DFT results

At the PBE+D3(BJ) level, VReS2Te2 (P-6m2, No. 187) shows a unit cell volume of 112.7 Å³ and a number of formula units Z of 1.

At the DFT-r2SCAN level, Mn2Zn (I4/mmm) shows a unit cell volume (Z = 2) of 85.56 Å³ and a volume per atom of 14.26 Å³.

According to DFT-r2SCAN, Ba5IrPtIn (Ima2, No. 46) has a volume of the unit cell of 1178 Å³ and a number of atoms in the cell of 32.

According to DFT-r2SCAN, K3Pb13 (Fm-3) has a volume of the conventional unit cell (64 atoms) of 2476 Å³ and a volume per atom of 38.68 Å³.

According to DFT-r2SCAN, Cs2TlSbF6 (Fm-3m, No. 225) has a unit-cell volume of 906.8 Å³ and a number of atoms in the cell of 40.

At the SevenNet-l3i5 (machine-learned potential) level, KNaTa2O6 (P4/mmm, No. 123) shows a unit-cell volume of 128.6 Å³, a number of atoms in the cell of 10 and a volume per atom of 12.86 Å³.

At the BLYP level, Ni6SiSb (P4/mmm) shows a unit cell volume of 99.93 Å³ and a number of formula units Z of 1.

According to SevenNet-0 (machine-learned potential), CdHgSe2 (P3m1, No. 156) has a unit cell volume of 121.9 Å³ and a number of formula units Z of 1.